DFT results

| formula | symmetry | theory | calculated band gap [eV] |
|---|---|---|---|
| In2AlP3 | I-4m2 | HSE06@PBE | 2.1 |
| (NO)(ClF4) | I4cm, tetragonal | HSE06+D3 | 3.7 |